Tl2RaO2 (space group R-3m, No. 166)
functional: r²SCAN+rVV10
conventional cell volume (hexagonal axes): 346.4 Å³
number of formula units Z: 3

Lu4V3ReO14 (space group R-3m)
functional: PBE0
conventional cell volume (hexagonal axes): 741.8 Å³
number of atoms in the cell: 66
volume per atom: 11.24 Å³

Li2Tl2SiS6 (space group Cc, No. 9)
functional: r2SCAN meta-GGA
conventional cell volume (44 atoms): 1006 Å³

NaBaMoF6 (space group P312, No. 149)
functional: r²SCAN+U
conventional cell volume: 156.2 Å³
number of formula units Z: 1

TaAlAg4 (space group F-43m, No. 216)
functional: mBEEF
conventional cell volume (24 atoms): 419.8 Å³

Pb2HfTiO6 (space group R3m)
functional: MACE-MPA-0 (machine-learned potential)
conventional cell volume (hexagonal axes): 411.8 Å³
number of atoms in the cell: 30
volume per atom: 13.73 Å³

V2CS2 (space group P-3m1, No. 164)
functional: DFT-LDA
conventional cell volume: 63.77 Å³
number of formula units Z: 1

Sc4PdPt3Sb4 (space group P-43m)
functional: DFT (PBEsol)
conventional cell volume: 250.9 Å³
number of formula units Z: 1

IrCo6Ni5 (space group Cmmm)
functional: r2SCAN meta-GGA
conventional cell volume: 265.0 Å³
number of formula units Z: 2
volume per atom: 11.04 Å³

YAl2N3 (space group Cmc21)
functional: r2SCAN meta-GGA
conventional cell volume: 297.8 Å³
number of formula units Z: 4
volume per atom: 12.41 Å³

C14 ZrOs2
functional: r2SCAN meta-GGA
conventional cell volume: 200.9 Å³
number of formula units Z: 4

Mn2FePtNi6Pd2 (space group P1, No. 1)
functional: PET-OMat-S (machine-learned potential)
conventional cell volume (12 atoms): 150.8 Å³
volume per atom: 12.57 Å³

K3DyNb2O8 (space group P-3m1, No. 164)
functional: r2SCAN meta-GGA
conventional cell volume (14 atoms): 244.9 Å³

HfRu2Ga (space group P4/mmm, No. 123)
functional: rSCAN
conventional cell volume: 60.30 Å³
number of atoms in the cell: 4
volume per atom: 15.08 Å³

MoSi2-type Ti2Pd
functional: MACE-MPA-0 (machine-learned potential)
conventional cell volume (6 atoms): 95.98 Å³
volume per atom: 16.00 Å³

InAl2CNO (space group R-3m, No. 166)
functional: r2SCAN meta-GGA
conventional cell volume (hexagonal axes, Z = 6): 416.3 Å³
volume per atom: 11.56 Å³